Simulation summary

F5KNiRh in Imma, No. 74
functional: r2SCAN+U
unit cell volume: 444.8 Å³
number of atoms in the cell: 32

Ba3P2O2Te6 in P-3m1
functional: MACE-MPA-0+D3(BJ) (machine-learned potential)
unit-cell volume (Z = 1): 426.0 Å³

SeTe2Zn3 in P6_3mc, No. 186
functional: r2SCAN
cell volume V (12 atoms): 319.5 Å³
volume per atom: 26.63 Å³

SnMo2S2Se4 in P3m1
functional: rev-vdW-DF2
conventional cell volume (9 atoms): 190.2 Å³